Calculated properties

At the DFT (PBEsol) level, LiNbO3-type TiZnO3 in #161 shows a cell volume V (hexagonal axes, 30 atoms) of 305.5 Å³ and a volume per atom of 10.18 Å³.